Calculated properties

compound & method & difference between the direct and fundamental band gaps (HSE06+SOC) [eV] & spin–orbit lowering of the HSE06 gap E$_g$ [eV] \\
\hline
wurtz-kesterite copper zinc silicon selenide & HSE06 with spin-orbit coupling & 0.00 & 0.08 \\